1. NaSb (P21/c, no. 14): HSE06 + spin-orbit coupling thermopower of the undoped material at 600 K assuming DOS-proportional scattering -654 uV/K, thermopower of the undoped material at 900 K assuming DOS-proportional scattering -434 uV/K
2. Pd2Au3In (Fddd, no. 70): r2SCAN unscreened plasma frequency 6.96 eV, rms electron group velocity at EF 10.4 ×10⁵ m/s, product of electrical resistivity ρ and carrier mean free path λ 10.8 ×10⁻¹⁶ Ω m², ħω_p,min 6.18 eV, largest principal plasma frequency 7.55 eV, figure of merit ρλ along the optimal transport axis 9.27 ×10⁻¹⁶ Ω m²
3. MoPd2 (I4/mmm, no. 139): PBEsol bulk modulus 233 GPa
4. HgV2Cl4 (C2/m, no. 12): r2SCAN+U+rVV10 Bader partial charge averaged over Hg sites 0.02 e, Bader partial charge averaged over V sites 1.43 e, Bader partial charge averaged over Cl sites -0.72 e
5. Sn2O(SO4) (P-421c, no. 114): r2SCAN mean Sn on-site force constant 135 N/m, mean S on-site force constant 1169 N/m, mean O on-site force constant 298 N/m
6. TiIr8 (I4/mmm), (110) surface, 17.2 Å film: LDA vacuum work function 5.0 eV
7. Ag2BaS2(0001)/rhombohedral Ga2O3(0001): r2SCAN+rVV10 with HSE06 band edges valence band lineup (Ag2BaS2 measured from Ga2O3) 1.03 eV, conduction band lineup (Ag2BaS2 measured from Ga2O3) -1.62 eV
8. Rb2PdBr4Cl2 (I4/mmm): r2SCAN+rVV10 Bader partial charge averaged over Rb sites 0.86 e, Bader partial charge averaged over Pd sites 0.82 e, Bader partial charge averaged over Br sites -0.39 e, Bader partial charge averaged over Cl sites -0.49 e
9. Sc2IrPt3Si4 (P-4m2, no. 115), 193Ir Mössbauer spectrum: r2SCAN Ir IS vs. Ir metal -0.18 mm/s
10. NiCrO4 (Cmcm, no. 63): r2SCAN+U C11 237 GPa, C12 61.8 GPa, C13 69.7 GPa, C22 133 GPa, C23 35.1 GPa, C33 118 GPa
11. TaNbPd2 (P4/mmm, no. 123): r2SCAN bulk modulus 213 GPa
12. Ba2YCu4O8 (Cmmm, no. 65): HSE06+D3 polycrystalline shear modulus G 40.7 GPa, Young's modulus of a randomly oriented polycrystal 110 GPa, isotropic Poisson's ratio 0.352, C11 300 GPa, C12 73.1 GPa, C13 110 GPa
13. P63/mmc C(0001) on R-3m RbLaS2(10-14), fit 2: r2SCAN+rVV10 with HSE06 band edges (remark: this method failed a lab check: a barrier's change between two metals on one substrate) Schottky barrier to the conduction band 2.70 eV, Schottky barrier to the valence band 0.730 eV
14. Hf4Ni7Ge6 (Im-3m): r2SCAN N_5d(EF) of Hf in states/(eV·Hf atom) 0.88, N_3d(EF) of Ni in states/(eV·Ni atom) 0.89, N_4s(EF) of Ge in states/(eV·Ge atom) 0.029, N_4p(EF) of Ge in states/(eV·Ge atom) 0.31
15. film of Ag(111) on CdF2(111): r2SCAN+rVV10 (remark: this method failed a lab check: work of separation) W_sep 0.732 J/m²
16. Zr2Co2Zn (Immm, no. 71): r2SCAN net spin moment 0.0 μB/atom
17. Pd7Ge (Fm-3m, no. 225), gallium replacing germanium, site fraction 1/4: SCAN+rVV10 DOS within ~0.4 eV of EF 1.105 states/eV per atom
18. AgC4NH3I (P-1, no. 2): r2SCAN+rVV10 G-modulus 4.5 GPa, elastic modulus 12.3 GPa, Poisson's ratio σ 0.36, ρ 3.53 g/cm^3, bulk modulus 13.9 GPa, universal elastic anisotropy (AU) 5.2
19. CrAu4 (I4/m, no. 87): r2SCAN per-atom electron population of the occupied Cr(3d) states 5.0, barycentre of the filled part of the Cr 3d band referenced to the Fermi energy -1.59 eV, per-atom electron population of the occupied Au(5d) states 9.7, barycentre of the filled part of the Au 5d band referenced to the Fermi energy -4.58 eV
20. amorphous Si0.4286N0.5714, hafnium replacing silicon, mean across sites: HSE06 (remark: this method missed its lab check in oxides; a learned potential made the glass; only 1 of 6 sites gave a value) vertical trap level above the valence band edge for q = 0 → -1 3.57 eV, Ec − E_vert(0→-1) 0.61 eV
21. SnPtO4 (I41md, no. 109): HSE06 E_f -1.1 eV per atom
22. Ag3Zn2In (Pmmn, no. 59): r2SCAN bulk modulus 88 GPa
23. kermesite (Sb2OS2) (P-1), interstitial H: r2SCAN+rVV10 with HSE06 band edges (remark: further charges may be stable) trap level Et − Ev (−1/+1) 1.88 eV, trap depth Ec − Et (−1/+1) 0.08 eV
24. K3Nd2SbTe6 (C2/m, no. 12): HSE06 (remark: 4f levels left out) theoretical energy gap 2.4 eV